DFT results

compound & symmetry & method & remark & energy of formation [eV/atom] \\
\hline
Mg9InGa2 & P4/mmm & DFT (r2SCAN) & - & -0.09 \\
Ca1 Ga1 In1 O4 & Cmcm & DFT (r2SCAN) & - & -2.27 \\
K2Mg(CO3)2·4H2O & P21/c & r²SCAN+rVV10 & - & -1.58 \\
K2 Mg3 P4 Si1 & C222 & DFT (r2SCAN) & - & -0.69 \\
C$_{10}$H$_{4}$O$_{2}$Se$_{4}$ & P$\bar{1}$ & r²SCAN+D3(BJ) & doubtful: the cell isn't fully relaxed & -0.08 \\
Mg8AuSn2 & Immm & DFT (r2SCAN) & - & -0.21 \\
Rb2 Se3 Ti1 & P$\bar{1}$ & r²SCAN+rVV10 & - & -1.45 \\
Sb2 Sn2 Te5 & P$\bar{3}$m1 & r²SCAN+rVV10 & - & -0.18 \\
Al3 As1 In1 N3 & P3m1 & DFT (PBEsol) & - & -0.60 \\
perovskite potassium zinc trifluoride & - & DFT (r2SCAN) & - & -2.84 \\
S1 Sc3 Se3 & I4$_{1}$32 & DFT (r2SCAN) & - & -2.00 \\
MoNi3 & Pmmm & GAM & - & 0.06 \\
Au1 Cd1 Cs1 S2 & Cmme & MS2 & - & -0.73 \\
Cd1 Sb2 Si1 & I$\bar{4}$2d & r²SCAN+rVV10 & - & 0.04 \\
F6 La1 Ru1 & Fm$\bar{3}$m & DFT (r2SCAN) & - & -3.06 \\
As1 Cd3 In1 S1 Se2 & Pmm2 & DFT (r2SCAN) & - & -0.66 \\